Simulation summary

1. hexagonal magnesium diboride: DFT-PBEsol volume of the unit cell (3 atoms) 28.42 Å³, volume per atom 9.473 Å³
2. monoclinic Nb6C5: DFT (LDA) volume of the unit cell (Z = 2) 259.2 Å³
3. CGe5Si2 [Pmm2]: PET-OMat-S (machine-learned potential) volume of the unit cell (Z = 1) 154.4 Å³, volume per atom 19.31 Å³
4. rorisite (calcium chloride fluoride): DFT-r2SCAN volume of the unit cell 102.7 Å³, number of formula units Z 2, volume per atom 17.12 Å³
5. tetragonal germanium monosulfide (GeS) [No. 129]: DFT (LDA) volume of the unit cell (Z = 2) 74.11 Å³, volume per atom 18.53 Å³
6. tetragonal CeOBiS2 [No. 129]: rev-vdW-DF2 volume of the unit cell 214.9 Å³, number of atoms in the cell 10
7. platinum (Pt): DFT-PBEsol volume of the unit cell 60.28 Å³, number of atoms in the cell 4, volume per atom 15.07 Å³
8. orthorhombic magnesium selenite (MgSeO3) [No. 62]: HSE06+D3 volume of the unit cell 220.0 Å³, number of atoms in the cell 20
9. alpha-iron(III) oxide [No. 167]: r2SCAN+U+rVV10 volume of the unit cell (hexagonal axes) 302.1 Å³, number of atoms in the cell 30
10. Nb4PdAg [Cmmm]: HISS+SOC volume of the unit cell (12 atoms) 203.6 Å³
11. orthorhombic Au2Zn [No. 36]: DFT-PBEsol volume of the unit cell 196.3 Å³, number of atoms in the cell 12
12. NbSbO5 [P-1]: DFT-r2SCAN volume of the unit cell 166.3 Å³, number of formula units Z 2